DFT results

| formula | symmetry | system | method | remark | result |
|---|---|---|---|---|---|
| Sc2Te3 | Fddd | interstitial Na | a hydrogen-like model (on r2SCAN+rVV10's band mass) | a hydrogen-like estimate | donor ionization energy 0.01 eV; deepest defect level measured from the nearest band edge 0.01 eV |
| Mg2HgSe3 | Cc, #9 | tin-for-mercury substitution | r2SCAN, against HSE06's band edges | - | donor ionization energy 0.70 eV; deepest defect level measured from the nearest band edge 0.94 eV |
| Ba6Ge2O | P21/c, #14 | bromine at an interstitial site | a hydrogen-like model (on r2SCAN's band mass) | a hydrogen-like estimate | donor ionization energy 0.01 eV; deepest defect level measured from the nearest band edge 0.01 eV |
| Zn3BeSe4 | P-43m, #215 | palladium-for-zinc substitution | r2SCAN, against HSE06's band edges | - | donor ionization energy 2.48 eV; acceptor transition level relative to the valence band maximum 1.38 eV; deepest defect level measured from the nearest band edge 1.38 eV |